According to HSE06 hybrid DFT, Li3Mg2NbO6 (space group C2/m) has a unit-cell volume of 220.6 Å³ and a number of formula units Z of 2.

According to rMS-RPBEl, Zr5Al (space group P-62m, no. 189) has a volume of the conventional unit cell of 132.9 Å³, a number of atoms in the cell of 6 and a volume per atom of 22.15 Å³.

At the PET-OMAD-S (machine-learned potential) level, ScAl5N6 (space group R3) shows a conventional cell volume (hexagonal axes, 36 atoms) of 395.7 Å³.

At the vdW-DF-C09 level, SrMg2H6 (space group P-31m, no. 162) shows a unit-cell volume of 115.8 Å³ and a number of atoms in the cell of 9.

According to revTPSS, Ta2V3Nb (space group R-3m) has a conventional cell volume (hexagonal axes) of 281.6 Å³ and a number of formula units Z of 3.

At the r2SCAN+rVV10 level, La5AuTe4 (space group I4/mmm, no. 139) shows a cell volume V of 661.8 Å³ and a number of atoms in the cell of 20.

According to DFT (PBEsol), LiCd2InSe2S2 (space group Fmm2) has a cell volume (Z = 4) of 805.4 Å³.

According to r2SCAN+D3(BJ), CuGeP2 (space group I-42d, no. 122) has a cell volume V (Z = 4) of 292.5 Å³.

At the r2SCAN+D3(BJ) level, RuO4 (space group C2/c, no. 15) shows a unit cell volume (20 atoms) of 291.0 Å³.

At the PET-OMat-S (machine-learned potential) level, Sr2CoPd3Ga4 (space group P-4m2, no. 115) (remark: doubtful: it relaxed to a cell whose proportions differ from the given one's by over 8%) shows a cell volume (10 atoms) of 199.3 Å³.

According to DFT (PBEsol), CsCu2Cl2I (space group P2_1/m, no. 11) has a volume of the unit cell (Z = 2) of 332.6 Å³ and a volume per atom of 27.72 Å³.

According to DFT (PBE), NiSi3P4 (space group C2, no. 5) has a conventional cell volume of 568.0 Å³ and a number of atoms in the cell of 32.

At the r2SCAN meta-GGA level, UPdSn (space group P6_3/mmc, no. 194) shows a unit cell volume (Z = 2) of 125.5 Å³.

At the vdW-DF-cx level, InAlNSb (space group R3m, no. 160) shows a unit-cell volume (hexagonal axes) of 263.4 Å³, a number of atoms in the cell of 12 and a volume per atom of 21.95 Å³.

At the optB88-vdW level, K2CP2 (space group C2/m) shows a unit-cell volume (10 atoms) of 283.1 Å³.

According to PBE+U, Li2ZnNiF7 (space group Ima2, no. 46) has a cell volume V of 540.8 Å³ and a number of formula units Z of 4.

At the SevenNet-l3i5+D3(BJ) (machine-learned potential) level, CuAu-ordered Ga2SbAs shows a cell volume of 102.2 Å³, a number of formula units Z of 1 and a volume per atom of 25.56 Å³.

According to r2SCAN meta-GGA, A-type Y2O3 (space group P-3m1) has a unit cell volume (Z = 1) of 67.65 Å³.

At the r2SCAN+rVV10 level, CsAgHfTe2Se (space group P2_1/m, no. 11) shows a unit-cell volume of 374.5 Å³, a number of atoms in the cell of 12 and a volume per atom of 31.21 Å³.

At the r2SCAN meta-GGA level, Rb4Hf2B7N7F12 (space group P-3) shows a conventional cell volume of 985.6 Å³ and a number of formula units Z of 2.

At the r2SCAN meta-GGA level, Nb6CoGa3 (space group Amm2, no. 38) shows a unit-cell volume of 329.8 Å³ and a number of formula units Z of 2.

At the MACE-MPA-0 (machine-learned potential) level, ZrTaCN (space group P4/mmm, no. 123) shows a unit cell volume of 47.10 Å³ and a number of atoms in the cell of 4.

According to MACE-MPA-0 (machine-learned potential), TiTaC (space group R3m, no. 160) has a unit cell volume (hexagonal axes, 9 atoms) of 121.3 Å³.

At the DFT (PBE) level, HfSi2O6 (space group C222) shows a unit cell volume of 307.9 Å³, a number of formula units Z of 2 and a volume per atom of 17.10 Å³.

According to MS0, WRu2Al6 (space group Fmmm, no. 69) has a volume of the unit cell of 513.8 Å³ and a number of formula units Z of 4.

According to r2SCAN+rVV10, Li2CN2 (space group I4/mmm) has a conventional cell volume (Z = 2) of 115.0 Å³.

According to r2SCAN+rVV10, CPN3 (space group Cmcm, no. 63) has a unit-cell volume (20 atoms) of 225.8 Å³ and a volume per atom of 11.29 Å³.

At the DFT (PBEsol) level, SmThN2 (space group R-3m, no. 166) shows a volume of the conventional unit cell (hexagonal axes) of 196.2 Å³ and a number of formula units Z of 3.

According to optB88-vdW, TiWP2 (space group P-3m1, no. 164) has a unit cell volume of 59.93 Å³ and a number of atoms in the cell of 4.

At the r2SCAN meta-GGA level, K3OCl (space group P4/mbm) shows a volume of the conventional unit cell of 266.7 Å³, a number of formula units Z of 2 and a volume per atom of 26.67 Å³.

At the HISS level, PtTiCu2 (space group Cmmm, no. 65) shows a conventional cell volume (Z = 2) of 110.0 Å³.

At the r2SCAN meta-GGA level, Sr3PbGa8S16 (space group Fddd, no. 70) shows a cell volume V (224 atoms) of 5298 Å³ and a volume per atom of 23.65 Å³.